{"compound": "TiMoS2Se2", "space_group": "P3m1", "method": "PBE+D3(BJ)", "unit cell volume [Å³]": 113.9, "number of atoms in the cell": 6}
{"compound": "barium lead telluride BaPbTe2", "space_group": "P4/mmm", "method": "PET-OMAD-S (machine-learned potential)", "unit cell volume (Z = 1) [Å³]": 152.0, "volume per atom [Å³]": 37.99}
{"compound": "lutetium aluminum oxide LuAlO3", "space_group": "R32", "method": "DFT-PBEsol", "unit cell volume (hexagonal axes) [Å³]": 324.2, "number of atoms in the cell": 30}
{"compound": "Al2PAs", "space_group": "Pmc2_1", "method": "vdW-DF", "unit cell volume [Å³]": 184.1, "number of formula units Z": 2, "volume per atom [Å³]": 23.01}